First-principles data

delta-tungsten mononitride was studied in r2SCAN, where its reflectance (λ = 450 nm) equals 37 %, its reflectance (λ = 550 nm) equals 58 %, its reflectance (λ = 633 nm) equals 83 % and its reflectance (λ = 650 nm) equals 85 %.

AlDy₂ (No. 62) was studied in r2SCAN, where its reflectance (λ = 450 nm) equals 48 %, its reflectance (λ = 550 nm) equals 52 %, its reflectance (λ = 633 nm) equals 52 % and its reflectance (λ = 650 nm) equals 53 %.

Within r2SCAN, InCuZr₂ (No. 139) is found to have a reflectance (λ = 450 nm) of 46 %, a reflectance (λ = 550 nm) of 46 %, a reflectance (λ = 633 nm) of 50 % and a reflectance (λ = 650 nm) of 52 %.

MgGaAl2 (P4/mmm) was studied in r2SCAN, where its reflectance (λ = 450 nm) equals 87 %, its reflectance (λ = 550 nm) equals 88 %, its reflectance (λ = 633 nm) equals 87 % and its reflectance (λ = 650 nm) equals 87 %.

CoFe₂ (No. 123) was studied in r2SCAN, where its reflectance (λ = 450 nm) equals 52 %, its reflectance (λ = 550 nm) equals 53 %, its reflectance (λ = 633 nm) equals 53 % and its reflectance (λ = 650 nm) equals 53 %.

InZnPd₂ (No. 123) was studied in r2SCAN, where its reflectance (λ = 450 nm) equals 35 %, its reflectance (λ = 550 nm) equals 48 %, its reflectance (λ = 633 nm) equals 74 % and its reflectance (λ = 650 nm) equals 78 %.

Sn₂Sr₃Ge₂ (No. 71) was studied in r2SCAN, where its reflectance (λ = 450 nm) equals 46 %, its reflectance (λ = 550 nm) equals 36 %, its reflectance (λ = 633 nm) equals 32 % and its reflectance (λ = 650 nm) equals 31 %.

Within r2SCAN, Mo₂Pr₂C₃ (No. 14) is found to have a reflectance (λ = 450 nm) of 43 %, a reflectance (λ = 550 nm) of 45 %, a reflectance (λ = 633 nm) of 47 % and a reflectance (λ = 650 nm) of 48 %.